When monoclinic CuAg$_2$Au$_6$ (C2/m) is calculated with DFT (r2SCAN), the distance to the convex hull is 18 meV per atom, the cohesive energy per atom is 3.40 eV atom⁻¹, the DOS at E$_F$ is 0.26 per eV per atom, the bare electronic specific heat coefficient γ is 5.49 mJ/(mol K²), the density is 15.99 g/cc and the SOC-corrected formation energy is -0.045 eV atom⁻¹. When hexagonal Cu$_{13}$Zn$_3$ (P-6m2) is calculated with DFT (r2SCAN), the distance to the convex hull is 2 meV per atom, the cohesive energy per atom is 3.49 eV atom⁻¹, the DOS at E$_F$ is 0.26 per eV per atom, the bare electronic specific heat coefficient γ is 9.9 mJ/(mol K²) and the density is 9.00 g/cc. We ran DFT (r2SCAN) on orthorhombic La$_4$NiAu$_3$ (Pmm2) and found that its distance to the convex hull is 20 meV per atom, its cohesive energy per atom is 4.55 eV atom⁻¹, its DOS at E$_F$ is 0.82 per eV per atom, its bare electronic specific heat coefficient γ is 15.52 mJ/(mol K²), its density is 9.39 g/cc and its SOC-corrected formation energy is -0.746 eV atom⁻¹. When rhombohedral Ca$_2$Mg$_2$Zn$_{15}$ (R-3m) is calculated with DFT (r2SCAN), the distance to the convex hull is 29 meV per atom, the cohesive energy per atom is 1.76 eV atom⁻¹, the DOS at E$_F$ is 0.33 per eV per atom, the bare electronic specific heat coefficient γ is 14.8 mJ/(mol K²) and the density is 5.90 g/cc. When rhombohedral TlDyTe$_2$ (R-3m) is calculated with r2SCAN+rVV10, the C$_V$ at 50 K is 63.6 J/(mol K), the C$_V$ at 100 K is 87.6 J/(mol K), the C$_V$ at 200 K is 96.4 J/(mol K), the C$_V$ at 298 K is 98.4 J/(mol K), the C$_V$ at 600 K is 99.2 J/(mol K) and the C$_V$ at 1000 K is 99.6 J/(mol K). We ran DFT (r2SCAN) on EuCrO4 (I41/amd) and found that its distance to the convex hull is 0.0 meV per atom, its cohesive energy per atom is 5.46 eV atom⁻¹, its DOS at E$_F$ is 0.58 per eV per atom, its bare electronic specific heat coefficient γ is 8.22 mJ/(mol K²) and its density is 5.20 g/cc. We ran PBEsol+DMFT on monoclinic VAl (Cm) and found that its Sommerfeld parameter γ is 4.682 mJ/(mol K²). We ran DFT (r2SCAN) on tetragonal VNi$_2$Ru (P4/mmm) and found that its distance to the convex hull is 4 meV per atom, its cohesive energy per atom is 5.28 eV atom⁻¹, its DOS at E$_F$ is 0.45 per eV per atom, its bare electronic specific heat coefficient γ is 4.28 mJ/(mol K²) and its density is 9.50 g/cc.